Rb2LiLa(BO3)2 in P2_1/c, (10-2) face, outermost layer Li, subsurface O / r2SCAN / occupied surface-state energy referenced to the valence band top 0.47 eV / onset of empty surface states below the bulk CB edge 0.68 eV / azimuthally averaged tensile surface stress -0.3 N/m
Sr(N3)2 in Fddd, (010) face, outermost layer 2 N, subsurface SrN2 / r2SCAN / occupied surface-state energy referenced to the valence band top 0.37 eV / azimuthally averaged tensile surface stress -0.2 N/m
Ba2Sc2O5 in Pbam, (100) face, outermost layer O, subsurface BaSc and O / r2SCAN / occupied surface-state energy referenced to the valence band top 0.16 eV / azimuthally averaged tensile surface stress 0.8 N/m
MnV2O6 in C2/c, (110) face, outermost layer O (out of VO), subsurface V (out of VO) and 2 O / r2SCAN+U / occupied surface-state energy referenced to the valence band top 0.10 eV / azimuthally averaged tensile surface stress 0.4 N/m
ZnSeO4·H2O in C2/c, (111) face, outermost layer O, subsurface O / r2SCAN / occupied surface-state energy referenced to the valence band top 0.54 eV / azimuthally averaged tensile surface stress 1.0 N/m
TiVO4 in P21/c, (10-1) surface, ending in 2 O over TiV / r2SCAN+U / occupied surface-state energy referenced to the valence band top 0.68 eV / azimuthally averaged tensile surface stress 0.5 N/m
La4As2O3S6 in Iba2, (110) face, outermost layer S, subsurface As, S and La / r2SCAN / occupied surface-state energy referenced to the valence band top 0.15 eV / azimuthally averaged tensile surface stress 0.1 N/m
Ca2MgSi2O7 in P2_1/c, (100) face, outermost layer a half layer of O, subsurface Ca / r2SCAN / occupied surface-state energy referenced to the valence band top 0.60 eV / onset of empty surface states below the bulk CB edge 0.24 eV / azimuthally averaged tensile surface stress 2.8 N/m